First-principles data

Within HSE06, Na3SbTe4 [Cmmm] (remark: doubtful: it includes the strain energy of another functional's geometry) is found to have a formation energy of -0.52 eV per atom.
Hf2Ta2C3 [I4/mmm, #139] was studied in BEEF-vdW (remark: doubtful: it includes the strain energy of another functional's geometry), where its formation energy equals -0.69 eV per atom.
Within r²SCAN+rVV10, SrAg2 [Imma, #74] is found to have a formation energy of -0.26 eV per atom.
CsRb2InBrCl3 [Pm] was studied in LDA, where its formation energy equals -2.02 eV per atom.
Co5Ni [C2/m] was studied in r2SCAN, where its formation energy equals 0.01 eV per atom.
Fe2GaAl [P4/mmm] was studied in r2SCAN, where its formation energy equals -0.18 eV per atom.
CuSeF [P2/m, #10] was studied in r2SCAN, where its formation energy equals -0.89 eV per atom.
clinopyroxene CaFeSi2O6 was studied in r²SCAN+D4, where its formation energy equals -2.84 eV per atom. As measured, CaFeSi2O6 (C2/c) has a formation enthalpy of -2839.9 kJ/mol (hedenbergite, 298 K).
TaWVC3 [R3, #146] was studied in vdW-DF2, where its formation energy equals -0.13 eV per atom.
Within HSE06, CsAg5Te3 [P42/mnm, #136] is found to have a formation energy of -0.41 eV per atom.
Ti2Zn2C [R-3m, #166] was studied in PBEsol, where its formation energy equals -0.46 eV per atom.
RbLaS2 [R3m, #160] was studied in PBEsol, where its formation energy equals -1.88 eV per atom.
CdAl [P-3m1, #164] was studied in r²SCAN+rVV10, where its formation energy equals 0.04 eV per atom.
Within r²SCAN+rVV10, Y4Bi3Te [I4/mmm, #139] is found to have a formation energy of -1.27 eV per atom.
TlNiTcF6 [Imma] was studied in r²SCAN+U, where its formation energy equals -2.18 eV per atom.
K3NaNi2Cl9 [P-3m1, #164] was studied in r²SCAN+U, where its formation energy equals -1.53 eV per atom.
Within r2SCAN, EuAu5 [P6/mmm, #191] is found to have a formation energy of -0.47 eV per atom.
Within r²SCAN+D3(BJ), InSbSeTe2 [C2/m] is found to have a formation energy of -0.35 eV per atom.
Within HSE06+D3(BJ), In2Ga2SSe3 [P3m1, #156] (remark: doubtful: it includes the strain energy of another functional's geometry) is found to have a formation energy of -0.61 eV per atom.
Within r2SCAN, Ti5Si3B [P63/mcm, #193] is found to have a formation energy of -0.83 eV per atom.
In3PAs2 [Pm, #6] (ordered, space group Pm, 44% unlike pairs) was studied in MS0 (remark: doubtful: it includes the strain energy of another functional's geometry), where its formation energy equals -0.25 eV per atom.
KNp(AsO4)2 [C2/m] was studied in r2SCAN, where its formation energy equals -1.99 eV per atom.
Within r²SCAN+U, BiCrO4 [Fddd] is found to have a formation energy of -1.63 eV per atom.
V3AsO9 [Cc] was studied in r2SCAN, where its formation energy equals -2.22 eV per atom.